Crystal; Space group; Theory; Result
dilanthanum trisulfide; #62; PET-OMat-S (machine-learned potential); "unit cell volume 503.1 Å³; number of atoms in the cell 20"
alpha-cuprous tetrachloroaluminate; -; MACE-MPA-0+D3(BJ) (machine-learned potential); unit-cell volume (12 atoms) 290.6 Å³
ThB2N; #166; GGA-PBEsol; "unit cell volume (hexagonal axes) 421.6 Å³; number of atoms in the cell 36"
PS2; P-3m1; r2SCAN+rVV10; "cell volume V (Z = 1) 53.95 Å³; volume per atom 17.98 Å³"